Q: What does r2SCAN give for YMgRh2 in P4/mmm?
A: The plasma frequency ω_p is 5.23 eV, the Fermi-surface rms average of v_F is 7.19 ×10⁵ m/s, the interconnect figure of merit ρλ is 13.8 ×10⁻¹⁶ Ω m², the ħω_p,min is 4.88 eV, the maximum plasma frequency is 5.87 eV and the best-axis ρλ is 10.8 ×10⁻¹⁶ Ω m².